With r2SCAN+rVV10, we obtain for the cobalt chromium sulfide CoCrS2 (P-4m2) a layer work function of 5.07 eV, a layer net moment of 1 μB per formula unit, a layer thickness between outermost nuclei of 2.54 Å, a layer strain when freed of -0.4 %, a layer spacing in the crystal of 5.05 Å and a shortest contact between layers of 3.68 Å.